First-principles data

[DFT (r2SCAN)] La3Pd4Ge2 (C2/m): absorption of a small sphere in water (400 to 700 nm) = 21 μm²/μm³, absorption of a small sphere in water (700 to 1350 nm) = 5.7 μm²/μm³